With r2SCAN meta-GGA, we obtain for Sr2ZnBiN (P4/mmm, No. 123) a V_zz at the Sr nucleus of -8.12 ×10²¹ V/m², a (V_xx − V_yy)/V_zz at the Sr site of 0.59, a modulus of the strontium nuclear quadrupole coupling e²Qq/h of 59.9 MHz, a highest ν_NQR(Sr) of 9.69 MHz, a V_zz at the Zn nucleus of -14.4 ×10²¹ V/m² and a (V_xx − V_yy)/V_zz at the Zn site of 0.00.

Calculations on SrLa2Sb2 (P4/mbm) with r2SCAN+rVV10 yield a V_zz at the La nucleus of -9.17 ×10²¹ V/m², a modulus of the lanthanum nuclear quadrupole coupling e²Qq/h of 45.7 MHz and a highest ν_NQR(La) of 9.33 MHz.

Calculations on InAsO3 (R3m, No. 160) with r2SCAN meta-GGA yield a V_zz at the In nucleus of 6.89 ×10²¹ V/m², a (V_xx − V_yy)/V_zz at the In site of 0.00, a modulus of the indium nuclear quadrupole coupling e²Qq/h of 129 MHz, a highest ν_NQR(In) of 21.4 MHz, a V_zz at the As nucleus of -28.1 ×10²¹ V/m² and a (V_xx − V_yy)/V_zz at the As site of 0.00.

With r2SCAN+rVV10, we obtain for C11H13N2O5PZn (P21, No. 4) a V_zz at the Zn nucleus of -2.80 ×10²¹ V/m², a (V_xx − V_yy)/V_zz at the Zn site of 0.67, a modulus of the zinc nuclear quadrupole coupling e²Qq/h of 8.25 MHz, a highest ν_NQR(Zn) of 2.30 MHz, a V_zz at the P nucleus of -1.28 ×10²¹ V/m² and a (V_xx − V_yy)/V_zz at the P site of 0.87.